DFT results

| compound | space group | method | result |
|---|---|---|---|
| tetragonal BeSiN2 | P4_12_12, #92 | DFT-HSE06 | magnetic moment 0.00 μB/formula unit |
| SnO(SO4) | C2/c | r2SCAN+rVV10 | net magnetic moment 0.00 μB per formula unit |